[r2SCAN+rVV10] monoclinic Cu5GaO3S (space group P21/c, No. 14): unit cell volume = 1007 Å³, number of formula units Z = 8
[r2SCAN+rVV10] monoclinic MgSc2Te4 (space group C2/m, No. 12): cell volume (14 atoms) = 406.8 Å³
[r2SCAN+rVV10] Rb4TeSe (space group P21/m): volume of the unit cell = 494.9 Å³, number of atoms in the cell = 12
[r2SCANh] cubic Ga3AlP4 (space group P-43m, No. 215): unit cell volume = 162.0 Å³, number of formula units Z = 1
[r²SCAN] orthorhombic Ti5In3 (space group Cmmm, No. 65): unit cell volume = 297.3 Å³, number of atoms in the cell = 16
[GGA-PBEsol] hexagonal Ta2NbN3 (space group P-6, No. 174): volume of the conventional unit cell (6 atoms) = 67.38 Å³
[BEEF-vdW] Ca2MnO3 (space group Immm): unit cell volume = 158.6 Å³, number of formula units Z = 2, volume per atom = 13.22 Å³
[HSE06] trigonal CaTa2O6 (space group P-31m, No. 162): volume of the conventional unit cell (9 atoms) = 120.5 Å³
[r²SCAN] tetragonal CsSc16N16 (space group I4/mmm, No. 139): cell volume (66 atoms) = 818.4 Å³, volume per atom = 12.40 Å³
[r2SCAN+rVV10] orthorhombic Ti2V3P5 (space group Cmcm, No. 63): unit cell volume (Z = 4) = 586.0 Å³
[PET-OMAD-S+D3(BJ) (machine-learned potential)] CdZnS2 (space group R3m): volume of the conventional unit cell (hexagonal axes) = 255.1 Å³, number of formula units Z = 3
[r2SCAN+rVV10] Bi2Sn2Se5 (space group P-3m1): volume of the unit cell (Z = 1) = 252.9 Å³
[r2SCAN+rVV10] monoclinic LaTh2Sb3Te (space group Cc, No. 9): volume of the conventional unit cell = 859.9 Å³, number of atoms in the cell = 28
[r2SCAN0] Lu2MgS4 (space group Fd-3m): conventional cell volume = 1314 Å³, number of atoms in the cell = 56
[r²SCAN] monoclinic Cu8GaAl2 (space group C2/m, No. 12): unit cell volume = 268.2 Å³, number of atoms in the cell = 22, volume per atom = 12.19 Å³
[revTPSS] A15 Cr3Si: unit cell volume = 89.52 Å³, number of atoms in the cell = 8
[GGA-PBEsol] monoclinic IrCo4 (space group C2/m, No. 12): unit-cell volume (10 atoms) = 111.8 Å³, volume per atom = 11.18 Å³
[SevenNet-l3i5 (machine-learned potential)] monoclinic Sr2SnRuO6 (space group C2/m, No. 12): cell volume = 265.3 Å³, number of atoms in the cell = 20, volume per atom = 13.27 Å³
[GGA-PBEsol] 3R-ScAgO2: unit cell volume (hexagonal axes) = 162.9 Å³, number of atoms in the cell = 12
[CHGNet 0.3.0 (machine-learned potential)] NiCu (space group C2/m): volume of the unit cell = 89.62 Å³, number of atoms in the cell = 8
[Hartree-Fock] chalcopyrite MgGeAs2: cell volume (16 atoms) = 407.7 Å³
[r2SCAN+D4] hexagonal Zr2Se (space group P63/mmc, No. 194): unit cell volume (6 atoms) = 130.9 Å³, volume per atom = 21.81 Å³
[LDA] orthorhombic VTaSi2 (space group Pmmm, No. 47): unit cell volume (4 atoms) = 55.41 Å³
[PET-MAD-S 1.6 (machine-learned potential)] monoclinic InGaAl2As3Sb (space group P21, No. 4): unit cell volume = 410.9 Å³, number of formula units Z = 2
[HSE06] tetragonal Mn3AuN (space group P-4m2, No. 115): unit cell volume = 69.82 Å³, number of atoms in the cell = 5
[HSE06] tetragonal PtPdGeSi (space group P4mm, No. 99): unit-cell volume (4 atoms) = 59.89 Å³
[GGA-PBEsol] tetragonal CaZn11 (space group I41/amd, No. 141): unit-cell volume = 731.5 Å³, number of formula units Z = 4, volume per atom = 15.24 Å³
[GGA-PBEsol] orthorhombic CaPbTi2O6 (space group Pmm2, No. 25): unit cell volume (10 atoms) = 125.6 Å³, volume per atom = 12.56 Å³
[HSE06+D3(BJ)] 1T-WS2 (space group P-3m1, No. 164): cell volume V = 49.77 Å³, number of atoms in the cell = 3
[MACE-MPA-0 (machine-learned potential)] trigonal AlB2N3 (space group P3m1, No. 156): volume of the unit cell (Z = 1) = 45.03 Å³
[EAM (force field)] CoNi4Cu (space group P4/mmm): cell volume (Z = 1) = 66.52 Å³, volume per atom = 11.09 Å³
[r²SCAN] rhombohedral MgY2Ni9 (space group R3m, No. 160): unit-cell volume (hexagonal axes) = 489.1 Å³, number of formula units Z = 3